{"compound": "orthorhombic potassium iodide (KI)", "space_group": "Cmcm", "method": "r2SCAN", "volume of the conventional unit cell [Å³]": 336.6, "number of formula units Z": 4}
{"compound": "AlGaNAs", "space_group": "R3m", "method": "PBE", "volume of the conventional unit cell (hexagonal axes) [Å³]": 230.2, "number of formula units Z": 3}
{"compound": "CaMn2NAs", "space_group": "Cmcm", "method": "PET-OMat-S (machine-learned potential)", "remark": "not the ground state", "volume of the conventional unit cell (20 atoms) [Å³]": 280.8}
{"compound": "tetragonal AgCuSc₂S₄", "space_group": "I4̄2m", "method": "PET-OMAD-S (machine-learned potential)", "volume of the conventional unit cell (Z = 2) [Å³]": 345.3}
{"compound": "hexagonal SnZrS₂Te₂", "space_group": "P6̄m2", "method": "rVV10", "volume of the conventional unit cell [Å³]": 162.8, "number of atoms in the cell": 6, "volume per atom [Å³]": 27.13}
{"compound": "Sc12Ga3SbO24", "space_group": "R3", "method": "HSE06", "volume of the conventional unit cell (hexagonal axes, Z = 3) [Å³]": 1399}
{"compound": "MnFeCo2", "space_group": "Cmm2", "method": "PBE", "volume of the conventional unit cell (Z = 4) [Å³]": 181.1}
{"compound": "monoclinic Sn₂WO₇", "space_group": "P2₁", "method": "r2SCAN+rVV10", "volume of the conventional unit cell (80 atoms) [Å³]": 963.2}
{"compound": "monoclinic Mg₂SeIBr", "space_group": "C2/m", "method": "PBEsol+D3(BJ)", "volume of the conventional unit cell [Å³]": 491.4, "number of formula units Z": 4}
{"compound": "Ca2CdPBi", "space_group": "Cmc21", "method": "MACE-MPA-0 (machine-learned potential)", "volume of the conventional unit cell [Å³]": 549.7, "number of formula units Z": 4}
{"compound": "orthorhombic SnAlGe₂", "space_group": "Pmm2", "method": "MACE-MPA-0 (machine-learned potential)", "volume of the conventional unit cell (Z = 1) [Å³]": 85.15}
{"compound": "tetragonal sodium ferrite (NaFeO₂)", "space_group": "I4̄", "method": "r2SCAN+U", "volume of the conventional unit cell [Å³]": 976.3, "number of formula units Z": 18}
{"compound": "Heusler TiRu₂Sn", "space_group": "Fm3̄m", "method": "PET-MAD-S 1.6 (machine-learned potential)", "volume of the conventional unit cell (16 atoms) [Å³]": 244.4}
{"compound": "rhombohedral HgSn₄Se₈", "space_group": "R3̄m", "method": "r2SCAN+rVV10", "volume of the conventional unit cell (hexagonal axes, Z = 3) [Å³]": 1041}
{"compound": "rhombohedral Sr₆CaHf(BO₃)₆", "space_group": "R3̄", "method": "r2SCAN", "volume of the conventional unit cell (hexagonal axes, 96 atoms) [Å³]": 1220}
{"compound": "FePSe", "space_group": "P21/c", "method": "PBEsol", "volume of the conventional unit cell (Z = 4) [Å³]": 168.2}